Computed values

Sr2YAgSe4 (space group P2/m), neutral Y-on-Ag antisite, 32-atom cell; DFT (r2SCAN); mean outward shift of the defect site's first shell of neighbours: -0.067 Å; largest shift of a host atom: 0.134 Å
Ga5NiRh6(001) surface (space group Immm); DFT (r2SCAN); surface energy: 1.58 J/m2
TiN(100) [Fm-3m] grown on Bi(01-12) [R-3m]; r2SCAN+rVV10; work of separation: 0.809 J/m²; shortest distance across: 3.18 Å; contact potential: -1.25 eV
CrV3Zr2 (space group R-3m), tantalum substitutional on zirconium (Ta_Zr), site fraction 1/8; HSE12s; density of states within about 0.4 eV of the Fermi level: 0.776 states/eV per atom